Computed values

| formula | space group | theory | result |
|---|---|---|---|
| Ag | Fm-3m, no. 225 | GFN1-xTB (tight binding) | volume of the conventional unit cell (4 atoms) 75.72 Å³ |
| CdZnSi2Sb3P | P1, no. 1 | DFT-LDA | cell volume 203.0 Å³; number of formula units Z 1 |
| Hg2CdTeSe2 | Cmc2_1, no. 36 | r²SCAN+rVV10 | volume of the unit cell (24 atoms) 737.8 Å³ |
| Y2RhSb | Amm2 | DFT (r2SCAN) | unit-cell volume 194.5 Å³; number of atoms in the cell 8 |
| IrPd2In4 | I4/mmm | DFT (r2SCAN) | unit cell volume 268.4 Å³; number of atoms in the cell 14 |
| SrLaAg2Sb2 | P-3m1, no. 164 | DFT (r2SCAN) | cell volume (Z = 1) 167.7 Å³ |
| tetragonal zircon BiVO4 | I4_1/amd, no. 141 | MACE-MPA-0 (machine-learned potential) | cell volume V (Z = 4) 355.4 Å³ |
| AgInSn | I4mm, no. 107 | r²SCAN+SOC | cell volume 137.4 Å³; number of formula units Z 2; volume per atom 22.90 Å³ |
| HfMn4Zn | F-43m, no. 216 | PET-OMat-S (machine-learned potential) | conventional cell volume 315.2 Å³; number of formula units Z 4 |
| ZrBr2Cl | Amm2, no. 38 | HSE06+D3 | cell volume (16 atoms) 507.7 Å³ |
| Ba2HoCu3O6 | P4/mmm, no. 123 | DFT (r2SCAN) | conventional cell volume 175.1 Å³; number of formula units Z 1; volume per atom 14.59 Å³ |
| LaLuRu2O6 | R3, no. 146 | DFT (PBEsol) | cell volume V (hexagonal axes, Z = 3) 376.6 Å³; volume per atom 12.55 Å³ |
| Ta2W9Sn | I4/mmm, no. 139 | DFT (r2SCAN) | cell volume 815.5 Å³; number of formula units Z 4 |
| AlB7P8 | Pmm2, no. 25 | optB88-vdW | unit-cell volume (Z = 1) 276.4 Å³; volume per atom 17.28 Å³ |
| Sc2InN3 | I4/mmm, no. 139 | DFT-LDA | conventional cell volume 135.6 Å³; number of atoms in the cell 12; volume per atom 11.30 Å³ |
| Hf6PtSn | P-3, no. 147 | PET-MAD-S 1.6 (machine-learned potential) | cell volume V (24 atoms) 492.7 Å³; volume per atom 20.53 Å³ |